Compound  Symmetry  Theory  Result
cubic magnesium hexafluorozirconate  -  PBEsol  high-frequency dielectric constant 2.04; lowest optical phonon frequency at Γ 27 cm⁻¹; maximum phonon frequency ω_max at Γ (with NAC) 653 cm⁻¹
lithium hexafluorohafnate  P-31m, No. 162  r2SCAN  high-frequency dielectric constant 2.23; minimum optical vibrational frequency 157 cm⁻¹; maximum phonon frequency ω_max at Γ (with NAC) 606 cm⁻¹; ν(Li) for oscillation in unison with its own images 369 cm⁻¹
BF5Pb  Cm, No. 8  r2SCAN  high-frequency dielectric constant 2.44; lowest optical phonon frequency at Γ 65 cm⁻¹; maximum phonon frequency ω_max at Γ (with NAC) 1160 cm⁻¹; mean infrared-active phonon frequency 77 cm⁻¹
palmierite-type strontium orthovanadate  -  r2SCAN  high-frequency dielectric constant 3.59; lowest optical phonon frequency at Γ -67 cm⁻¹; maximum phonon frequency ω_max at Γ (with NAC) 973 cm⁻¹
Ge3KNbO9  P-6c2, No. 188  r2SCAN  high-frequency dielectric constant 3.13; lowest optical phonon frequency at Γ 63 cm⁻¹; maximum phonon frequency ω_max at Γ (with NAC) 972 cm⁻¹; mean infrared-active phonon frequency 151 cm⁻¹
CsPbBiS3  P21/m  r2SCAN  high-frequency dielectric constant 8.19
Cl5NaZn2  P21, No. 4  r2SCAN  high-frequency dielectric constant 2.71
F6Pb2Sn  Pcc2, No. 27  r2SCAN  high-frequency dielectric constant 3.42
LuIn6P7S28  I-4  r2SCAN  high-frequency dielectric constant 5.26
As4BeCdSi2  Pc, No. 7  r2SCAN  high-frequency dielectric constant 10.42
CaGeN2  I-42d  r2SCAN  high-frequency dielectric constant 5.19; lowest optical phonon frequency at Γ 145 cm⁻¹; maximum phonon frequency ω_max at Γ (with NAC) 822 cm⁻¹; mean infrared-active phonon frequency 207 cm⁻¹
Bi4O13Re2  P1, No. 1  r2SCAN  high-frequency dielectric constant 4.77
scandium(III) selenide  R-3, No. 148  PBEsol  high-frequency dielectric constant 10.34; lowest optical phonon frequency at Γ 91 cm⁻¹; maximum phonon frequency ω_max at Γ (with NAC) 313 cm⁻¹; max. principal BEC of Sc 7.49 e; maximum principal refractive index n_max 3.25
BiRhTe  P213, No. 198  r2SCAN  high-frequency dielectric constant 32.73; lowest optical phonon frequency at Γ 74 cm⁻¹; maximum phonon frequency ω_max at Γ (with NAC) 209 cm⁻¹; mean infrared-active phonon frequency 125 cm⁻¹
Al2C2Ca  P-3m1, No. 164  PBEsol  high-frequency dielectric constant 9.08; lowest optical phonon frequency at Γ 201 cm⁻¹; maximum phonon frequency ω_max at Γ (with NAC) 742 cm⁻¹; mean infrared-active phonon frequency 306 cm⁻¹
LaLi2N3Si  C2/m, No. 12  r2SCAN  high-frequency dielectric constant 4.97; lowest optical phonon frequency at Γ -106 cm⁻¹; maximum phonon frequency ω_max at Γ (with NAC) 958 cm⁻¹
Cs2AuP  Cmcm  r2SCAN  high-frequency dielectric constant 6.49
Cs6PtTe2  P-62m, No. 189  r2SCAN  high-frequency dielectric constant 4.37
AlAs4CuGe2  I-4, No. 82  r2SCAN  high-frequency dielectric constant 15.13
KNaB2O4  P1  r2SCAN  high-frequency dielectric constant 2.33; minimum optical vibrational frequency 69 cm⁻¹; maximum phonon frequency ω_max at Γ (with NAC) 1561 cm⁻¹; dielectric factor 1/ε∞ − 1/ε0 in the Fröhlich coupling 0.274
AgClSb2Se3  P21/m, No. 11  r2SCAN  high-frequency dielectric constant 14.70
KBiSe2  R-3m  r2SCAN  high-frequency dielectric constant 8.15; lowest optical phonon frequency at Γ 58 cm⁻¹; maximum phonon frequency ω_max at Γ (with NAC) 188 cm⁻¹
Pt2RbS3  R-3m, No. 166  r2SCAN  high-frequency dielectric constant 7.28; lowest optical phonon frequency at Γ 39 cm⁻¹; maximum phonon frequency ω_max at Γ (with NAC) 352 cm⁻¹
copper(I) tetrabromoaluminate  P-42c, No. 112  r2SCAN  high-frequency dielectric constant 3.36; minimum optical vibrational frequency 44 cm⁻¹; maximum phonon frequency ω_max at Γ (with NAC) 410 cm⁻¹; combined spectral width of the hyperbolic regions 33 cm⁻¹